* vanadium iron gallium carbide V4FeGaC2 (P-6m2, No. 187): DFT-r2SCAN J_s 0.18 T, electron spin polarisation at ε_F -5 %
* Y2Ti2Co15 intermetallic (R-3m, No. 166): DFT-r2SCAN J_s 1.00 T, electron spin polarisation at ε_F -40 %
* Cu3MnTe2S2 (Cmm2, No. 35): DFT-r2SCAN J_s 0.13 T, electron spin polarisation at ε_F 77 %
* scandium vanadium germanide ScV5Ge5 (C2/m, No. 12): DFT-r2SCAN J_s 0.059 T, electron spin polarisation at ε_F 3 %
* manganese iron silicide MnFe14Si (Cmmm, No. 65): DFT-r2SCAN J_s 2.41 T, electron spin polarisation at ε_F -44 %
* cerous bromide (P6_3/m, No. 176): r2SCAN+U J_s 0.093 T
* Cu4O(PO4)2 (Pnma, No. 62): r2SCAN+U J_s 0.068 T
* Sr2Ca3Zn2 intermetallic (C2/m, No. 12): DFT-r2SCAN J_s 0.023 T, electron spin polarisation at ε_F -19 %